r2SCAN with the coupling to phonons gives LiRu2Si in No. 225 (spin-orbit: if heavy) a r2SCAN electronic specific heat coefficient γ, including any spin-orbit correction of 14.73 mJ/(mol K²).
Eliashberg theory (on r2SCAN's linear response, with PBEsol's spin-orbit correction) predicts that HfTaC2 in R-3m has a r2SCAN electronic specific heat coefficient γ, including any spin-orbit correction of 4.01 mJ/(mol K²), an anisotropic Migdal–Eliashberg critical temperature Tc (r²SCAN, SOC-corrected where applicable) of 4.2 K, an electron-phonon coupling parameter λel-ph of 0.59, a r2SCAN superconducting transition temperature from isotropic Eliashberg theory including any spin-orbit correction of 4.0 K, a r2SCAN pairing gap variation over the Fermi surface, with spin-orbit correction if any of 29 % and a clean-limit λL (r2SCAN, SOC-corrected where applicable) of 39 nm.
r2SCAN with the coupling to phonons predicts that Y2CuSe in No. 63 has a r2SCAN electronic specific heat coefficient γ, including any spin-orbit correction of 6.36 mJ/(mol K²).
r2SCAN with the coupling to phonons gives delta-NiIn in Pm-3m a r2SCAN electronic specific heat coefficient γ, including any spin-orbit correction of 2.73 mJ/(mol K²).